| Formula | Theory | dγ_SF/dc [mJ/m² per at.%] | Stacking fault energy at zero solute concentration [mJ/m²] | Misfit volume ΔV [Å3] |
|---|---|---|---|---|
| Se-doped Ag | r2SCAN meta-GGA | -2.920 | 18.212 | 5.091 |